First-principles data

Yb2Tl [Pnma, No. 62]; r²SCAN; elastic constant (C44) 25.6 GPa; elastic constant (C55) 17.1 GPa; elastic constant (C66) 24.3 GPa
Sr6HfSe8 [Fm-3m]; r²SCAN; shear modulus 27 GPa; Young's modulus 66 GPa
Sr2GaBi4 [I4/mmm, No. 139]; r2SCAN+rVV10; plasma frequency 6.08 eV; rms Fermi velocity 11.9 ×10⁵ m/s; resistivity times mean free path 16.5 ×10⁻¹⁶ Ω m²; lowest plasma frequency 2.49 eV; highest plasma frequency 7.24 eV; resistivity times mean free path along best axis 12.0 ×10⁻¹⁶ Ω m²
La6CoRh2Pt [R3]; r²SCAN; states at the Fermi level 0.71 per eV per atom